Computed values

crystal & symmetry & system & theory & remark & result \\
\hline
ScCdPd$_{4}$ & No. 216 & - & GGA-PBEsol & - & softest optical mode frequency at q = 0 (negative if unstable) -37.28 cm⁻¹ \\
hexagonal Mg(10-10) on top of orthorhombic Cu$_{2}$HgSiSe$_{4}$(110) & - & - & r2SCAN+rVV10 & this method failed a lab check: work of separation & work of separation 0.94 J/m^2 \\
Fr3CeF6 & C2/m & - & r2SCAN+U & - & absolute value of the spin moment μ$_{S}$ at the Ce site (SOC included) 0.93 Bohr magnetons; total spin magnetic moment with spin-orbit coupling 0.99 μB per formula unit \\
YAlTeO$_{6}$ & No. 163 & - & HSE & - & calculated E$_{g}$^dir 5.76 eV; calculated electronic band gap E$_{g}$ with SOC included 5.64 eV; calculated minimum vertical band gap in the presence of SOC 5.76 eV \\
C$_{4}$H$_{8}$Li$_{2}$O$_{8}$ & No. 2 & - & r2SCAN+rVV10 & - & incompressibility 34 GPa \\
PbZn(SO$_{4}$)$_{2}$ & No. 148 & - & r2SCAN shifted to the HSE06 gap + spin-orbit coupling & - & zero-frequency electronic refractive index 1.83; high-frequency dielectric constant ε$_{∞}$ 3.37; n(589 nm) 1.86; birefringence in the long-wavelength limit 0.033; optical anisotropy Δn (589 nm) 0.036; Abbe value 44 \\
LaCoPN & P4/nmm & - & r²SCAN & - & formation energy per atom -1.3 eV atom⁻¹ \\
V$_{2}$CPb & No. 194 & on the lattice of V2CSn & PET-OMat-S (machine-learned potential) & without LO-TO splitting & top zone-centre optical mode 672 cm⁻¹ \\
MnNiZn2 & I4/mmm & - & r²SCAN & - & unscreened Drude ħω_p 6.29 eV; minimum principal-axis bare plasma energy ħω_p,min 5.82 eV; lowest plasmon energy 14.31 eV; −Re(ε)/Im(ε) at a wavelength of 633 nm 0.02; fraction of incident sunlight absorbed by an opaque specimen 39 %; light transmittance τ$_{v}$ of a 10 nm layer 26 % \\
Tl$_{6}$WO$_{12}$ & No. 148 & +2.25% shear strain between [11-20] and [0001] & r²SCAN & - & calculated band gap 0.5 eV \\
NaYZn$_{17}$ & No. 160 & - & r²SCAN & - & ρ$_{calc}$ 6.88 g/cc; decomposition energy ΔE$_{d}$ (compound minus competing phases) 23 meV per atom; atomisation energy per atom 1.76 eV atom⁻¹; total density of states (TDOS) at E$_{F}$ 0.27 per eV per atom \\
Mg8PdAg2 & C2/m & - & r²SCAN & - & plasma frequency 6.21 eV; root-mean-square Fermi velocity 9.40 ×10⁵ m/s; electrical resistivity times electron MFP 12.7 ×10⁻¹⁶ Ω m²; lowest Drude plasma frequency 5.43 eV; maximum plasma frequency 6.66 eV; ρλ product along the best axis 11.5 ×10⁻¹⁶ Ω m² \\
Zn$_{2}$Ti$_{3}$O$_{8}$ & No. 212 & O$_\text{i}$, in the growth that favours it most & r2SCAN with HSE06 band edges & - & defect formation energy of the -2 charge state for E$_{F}$ at the valence band edge 8.40 eV \\
Sr$_{8}$CaP$_{6}$ & No. 148 & conduction-band electrons & r2SCAN + spin-orbit coupling & The undoped crystal's own electrons and holes change the coefficient by 10 μV/K or more up to 10¹⁸ per cm³ at 900 K, and the second set's often at heavier doping and lower temperature too. Those values hang on the gap, and on giving electrons and holes the same relaxation time. r2SCAN usually makes a gap too narrow. HSE06 gives these bands a gap of 1.23 eV & thermoelectric power (TEP) at 300 K with doping of 1e+18 per cubic centimetre -452 μV K⁻¹; thermoelectric power (TEP) at 300 K with doping of 1e+19 per cubic centimetre -259 μV K⁻¹; thermoelectric power (TEP) at 300 K with doping of 1e+20 per cubic centimetre -97 μV K⁻¹; thermoelectric power (TEP) at 300 K with doping of 1e+21 per cubic centimetre -24 μV K⁻¹ \\
Y3TaRu4 & P4/mmm & - & r²SCAN & - & orbital-resolved DOS at E$_{F}$ for Y 4d (eV⁻¹ per Y atom) 0.24; orbital-resolved DOS at E$_{F}$ for Ta 5d (eV⁻¹ per Ta atom) 0.17; orbital-resolved DOS at E$_{F}$ for Ru 4d (eV⁻¹ per Ru atom) 0.31 \\
CdIn$_{4}$P$_{4}$Se & No. 160 & Sn$_\text{In}$, site 3a at 0 0 0.8 & HSE & - & trap level E$_{t}$ − E$_{v}$ (+1/0) 1.25 eV; trap depth E$_{c}$ − E$_{t}$ (+1/0) 0.00 eV \\
In$_{2}$TeSe$_{4}$ & No. 87 & - & r2SCAN+rVV10 & - & u$_{rms}$,∥c(In, 298 K) 0.094 angstrom; In RMS displacement ⊥ c at 298 K 0.144 angstrom; u$_{rms}$,∥c(Te, 298 K) 0.107 angstrom; Te RMS displacement ⊥ c at 298 K 0.129 angstrom; u$_{rms}$,∥c(Se, 298 K) 0.122 angstrom; Se RMS displacement ⊥ c at 298 K 0.120 angstrom \\
LiSrP & No. 194 & on the lattice of LiBaP & GGA-PBEsol & - & calculated band gap 1.0 eV \\
orthorhombic Rb$_{2}$ZnCl$_{4}$(010) with a monoclinic SrAl$_{4}$O$_{7}$(001) overlayer & - & - & r2SCAN+rVV10 with HSE06 band edges & - & VBO (film relative to the substrate) 0.58 eV; CBO (film relative to the substrate) 0.21 eV \\
ordered HfV$_{2}$As$_{0.5}$P$_{0.5}$ & No. 38 & 1 + 1 superlattice & PET-MAD-S 1.6 (machine-learned potential) & - & isotropic shear modulus μ (Hill approximation) 86.49 GPa; VRH-averaged elastic modulus E 219.1 GPa; maximum phonon frequency at Γ (simulation cell) 430.2 cm⁻¹; ν$_{H}$ 0.267; polycrystalline longitudinal sound velocity 5.481 km/s; S-wave velocity of the polycrystalline material 3.092 km/s \\
ordered PbS$_{0.25}$Te$_{0.75}$ & No. 166 & - & r²SCAN & - & electron effective mass 0.64 m0 \\
ordered Cd$_{0.8}$Hg$_{0.2}$S$_{0.2}$Te$_{0.8}$ & No. 160 & - & r²SCAN & - & softest optical mode frequency at q = 0 (negative if unstable) 17.96 cm⁻¹ \\
Tl2ZrS3 & P21/m & holes & r2SCAN + spin-orbit coupling & The undoped crystal's own electrons and holes change the coefficient by 10 μV/K or more up to 10¹⁸ per cm³ at 900 K, and the second set's often at heavier doping and lower temperature too. Those values hang on the gap, and on giving electrons and holes the same relaxation time. r2SCAN usually makes a gap too narrow. HSE06 gives these bands a gap of 1.31 eV & thermoelectric power (TEP) at 300 K with doping of 1e+18 per cubic centimetre 423 μV K⁻¹; thermoelectric power (TEP) at 300 K with doping of 1e+19 per cubic centimetre 231 μV K⁻¹; thermoelectric power (TEP) at 300 K with doping of 1e+20 per cubic centimetre 76 μV K⁻¹; thermoelectric power (TEP) at 300 K with doping of 1e+21 per cubic centimetre 19 μV K⁻¹ \\
Sc$_{2}$AuIn & No. 123 & at 1 GPa & GGA-PBEsol & - & cell volume per atom 20 A^3/atom \\